Computed values

Within r2SCAN meta-GGA, Ca2GaSn (P21/m) is found to have an absorption cross section per particle volume (C_abs/V) for a small sphere immersed in water, 400 to 700 nm of 14 μm²/μm³ and an absorption cross section per particle volume (C_abs/V) for a small sphere immersed in water, 700 to 1350 nm of 5.3 μm²/μm³.
ScNiPdIn (F-43m) was studied in r2SCAN meta-GGA, where its absorption cross section per particle volume (C_abs/V) for a small sphere immersed in water, 400 to 700 nm equals 23 μm²/μm³ and its absorption cross section per particle volume (C_abs/V) for a small sphere immersed in water, 700 to 1350 nm equals 6.5 μm²/μm³.
Within r2SCAN+rVV10, Tl₃Pb₂BiSe₆ (C2/m) is found to have an absorption cross section per particle volume (C_abs/V) for a small sphere immersed in water, 400 to 700 nm of 9.1 μm²/μm³ and an absorption cross section per particle volume (C_abs/V) for a small sphere immersed in water, 700 to 1350 nm of 7.8 μm²/μm³.
YNiO3 (R-3c) was studied in r2SCAN+U, where its absorption cross section per particle volume (C_abs/V) for a small sphere immersed in water, 400 to 700 nm equals 17 μm²/μm³ and its absorption cross section per particle volume (C_abs/V) for a small sphere immersed in water, 700 to 1350 nm equals 16 μm²/μm³.